* Ti6N5 (C2/m): DFT (r2SCAN) unit cell volume (22 atoms) 226.8 Å³
* cubic NbMn$_2$Ga (Fm$\bar{3}$m): DFT (PBEsol) volume of the conventional unit cell 207.1 Å³, number of formula units Z 4, volume per atom 12.94 Å³
* B1 zinc oxide: DFT (r2SCAN) (remark: doubtful) unit cell volume (8 atoms) 78.34 Å³
* monoclinic MgSnSe$_2$ (C2/m): DFT (PBEsol) cell volume V 377.4 Å³, number of atoms in the cell 16, volume per atom 23.59 Å³
* hexagonal Ni$_3$Co$_3$Al$_2$ (P$\bar{6}$m2): DFT (LDA) volume of the conventional unit cell (8 atoms) 84.80 Å³
* monoclinic KSrVSe$_4$ (P2$_1$/m): r2SCAN+rVV10 unit cell volume (Z = 2) 406.4 Å³, volume per atom 29.03 Å³
* wurtzite cadmium sulfide: DFT (r2SCAN) cell volume (4 atoms) 101.6 Å³
* TiSiO4 (P2): DFT (PBE) unit cell volume (18 atoms) 301.0 Å³
* cubic RuCu$_2$Al (F$\bar{4}$3m): DFT (PBE) conventional cell volume (16 atoms) 207.2 Å³
* LaRh2Zn3 (P6/mmm): SOGGA unit cell volume (Z = 1) 101.1 Å³
* Na3VAs2 (Ibam): DFT (PBE) unit-cell volume 565.2 Å³, number of atoms in the cell 24, volume per atom 23.55 Å³
* hexagonal Sc$_4$SnBiN$_2$ (P$\bar{6}$m2): DFT (r2SCAN) unit cell volume 138.7 Å³, number of atoms in the cell 8